Computed values

formula & space group & functional & result \\
\hline
tetragonal Gd$_{9}$Bi$_{5}$O$_{5}$ & P4/n & r²SCAN & cell volume V 920.7 Å³; number of atoms in the cell 38; volume per atom 24.23 Å³ \\
TiBi2FeO6 & R-3 & vdW-DF-C09 & unit cell volume (hexagonal axes) 363.7 Å³; number of formula units Z 3 \\
rhombohedral Mn$_{4}$Fe$_{3}$ZnC$_{2}$ & R-3m & r²SCAN & cell volume V (hexagonal axes) 358.8 Å³; number of atoms in the cell 30; volume per atom 11.96 Å³ \\
TiTaMoAl & F-43m & revTPSS & unit cell volume 257.6 Å³; number of formula units Z 4 \\
orthorhombic BaAg$_{2}$SnTe$_{4}$ & I222 & HSEsol & volume of the unit cell (Z = 2) 530.6 Å³ \\
trigonal Ti$_{2}$NbAl$_{9}$ & P-3m1 & LDA & unit cell volume 180.5 Å³; number of atoms in the cell 12 \\
monoclinic CrPSe$_{2}$S$_{2}$ & C2/m & r2SCAN+rVV10 & unit-cell volume (Z = 4) 526.1 Å³; volume per atom 21.92 Å³ \\
Ni3Ga4Ge3 & Im-3m & r²SCAN & volume of the unit cell 595.6 Å³; number of atoms in the cell 40; volume per atom 14.89 Å³ \\